Computed values

| formula | space group | functional | result |
|---|---|---|---|
| Y2CoIrSi4 | Amm2 | r2SCAN meta-GGA | field gradient Vzz (Co) 1.27 ×10²¹ V/m²; field gradient's asymmetry (Co) 0.94; quadrupole coupling size (Co) 12.9 MHz; highest NQR line (Co) 2.51 MHz |
| C8H22I6N2 | P-1 | r2SCAN+rVV10 | field gradient Vzz (N) 0.85 ×10²¹ V/m²; field gradient's asymmetry (N) 0.16; quadrupole coupling size (N) 0.421 MHz; highest NQR line (N) 0.333 MHz |
| CrMo4W7 | #1 | r2SCAN meta-GGA | field gradient Vzz (Cr) 1.10 ×10²¹ V/m²; field gradient's asymmetry (Cr) 0.31; quadrupole coupling size (Cr) 3.99 MHz; highest NQR line (Cr) 2.03 MHz |
| Ni2Pr | #227 | r2SCAN meta-GGA | field gradient Vzz (Pr) 0.00 ×10²¹ V/m²; field gradient Vzz (Ni) -2.59 ×10²¹ V/m²; field gradient's asymmetry (Ni) 0.00; quadrupole coupling size (Ni) 10.2 MHz; highest NQR line (Ni) 5.08 MHz |
| C12H8AgN2O4 | #14 | r2SCAN+rVV10 | field gradient Vzz (Ag) 5.01 ×10²¹ V/m²; field gradient's asymmetry (Ag) 0.83; field gradient Vzz (N) -5.19 ×10²¹ V/m²; field gradient's asymmetry (N) 0.15; quadrupole coupling size (N) 2.57 MHz; highest NQR line (N) 2.02 MHz |
| In3AlF6 | Immm | r2SCAN meta-GGA | field gradient Vzz (Al) 0.74 ×10²¹ V/m²; field gradient's asymmetry (Al) 0.64; quadrupole coupling size (Al) 2.61 MHz; highest NQR line (Al) 0.732 MHz |
| Sn3AlZn4Sr2 | #115 | r2SCAN meta-GGA | field gradient Vzz (Sr) 2.15 ×10²¹ V/m²; field gradient's asymmetry (Sr) 0.53; quadrupole coupling size (Sr) 15.8 MHz; highest NQR line (Sr) 2.58 MHz; field gradient Vzz (Al) -2.92 ×10²¹ V/m²; field gradient's asymmetry (Al) 0.00 |
| IrWNb14 | #65 | r2SCAN meta-GGA | field gradient Vzz (W) 20.6 ×10²¹ V/m² |
| TlBiMn2O6 | R3 | r2SCAN+U | field gradient Vzz (Tl) 26.5 ×10²¹ V/m²; field gradient's asymmetry (Tl) 0.00; field gradient Vzz (Bi) 2.82 ×10²¹ V/m²; field gradient's asymmetry (Bi) 0.00; quadrupole coupling size (Bi) 28.8 MHz; highest NQR line (Bi) 4.80 MHz |
| Sn2PdRhCa | #129 | r2SCAN meta-GGA | field gradient Vzz (Pd) -4.05 ×10²¹ V/m²; field gradient's asymmetry (Pd) 0.00; quadrupole coupling size (Pd) 64.7 MHz; highest NQR line (Pd) 19.4 MHz |
| SnTlKSe2 | #12 | r2SCAN+rVV10 | field gradient Vzz (K) 2.14 ×10²¹ V/m²; field gradient's asymmetry (K) 0.48; quadrupole coupling size (K) 3.12 MHz; highest NQR line (K) 1.62 MHz; field gradient Vzz (Tl) -14.8 ×10²¹ V/m²; field gradient's asymmetry (Tl) 0.87 |
| SnHgCa | #186 | r2SCAN meta-GGA | field gradient Vzz (Ca) 0.36 ×10²¹ V/m²; field gradient's asymmetry (Ca) 0.00; quadrupole coupling size (Ca) 0.351 MHz; highest NQR line (Ca) 0.075 MHz; field gradient Vzz (Sn) 4.01 ×10²¹ V/m²; field gradient's asymmetry (Sn) 0.00 |